Ge8 Hf1 Si7 [F-43m] by r2SCAN meta-GGA → volume of the unit cell 1429 Å³, number of atoms in the cell 64
C2 Nb4 P1 Si1 [P-6m2] by r2SCAN meta-GGA → unit cell volume 110.4 Å³, number of atoms in the cell 8, volume per atom 13.80 Å³
YMn3Al4O12 [Im-3] by SevenNet-0 (machine-learned potential) (remark: not the ground state) → volume of the conventional unit cell (Z = 2) 380.8 Å³
MnFe2PdNi2 [P4mm] by MACE-MPA-0 (machine-learned potential) → cell volume (Z = 1) 76.22 Å³
TaVZr2C2N2 [Pm] by DFT (PBEsol) → unit cell volume (Z = 1) 89.41 Å³
Cs2 F4 Zn1 [I4/mmm] by PET-MAD-S 1.6 (machine-learned potential) → volume of the unit cell 263.8 Å³, number of formula units Z 2, volume per atom 18.84 Å³
AgSnSb [Ima2] by r2SCAN meta-GGA → unit cell volume (Z = 4) 289.6 Å³
chalcopyrite BeSiAs2 by MS2 → volume of the unit cell (Z = 4) 302.2 Å³, volume per atom 18.89 Å³
Pb7S2Se2Te3 [P-1] by MACE-MPA-0 (machine-learned potential) → conventional cell volume 443.1 Å³, number of formula units Z 1
Zn2Al2O5 [R3m] by r2SCAN meta-GGA → volume of the unit cell (hexagonal axes) 274.3 Å³, number of atoms in the cell 27, volume per atom 10.16 Å³
Ti2CuPd5 [I4/mmm] by HSE06 hybrid DFT → unit-cell volume (Z = 2) 234.6 Å³
YbCu2Ge2 [I4/mmm] by r2SCAN meta-GGA → unit cell volume (Z = 2) 167.5 Å³, volume per atom 16.75 Å³
Al1 Ga1 Te3 [Cc] by r2SCAN meta-GGA → unit cell volume (20 atoms) 646.0 Å³
Ga1 N1 S1 Zn1 [Pmc21] by vdW-DF-cx → unit-cell volume (8 atoms) 123.1 Å³
As2 Cu1 O2 Y3 [Amm2] by r²SCAN+rVV10 → unit-cell volume 291.8 Å³, number of atoms in the cell 16, volume per atom 18.24 Å³
Co1 Hf2 N2 [I4/mmm] by r2SCAN meta-GGA → cell volume V 115.7 Å³, number of atoms in the cell 10